DFT results

PBE+D3(BJ) predicts that monoclinic Sn3HfS4Se4 (Pm, No. 6) has a mean spacing of the layers of 5.948 Å.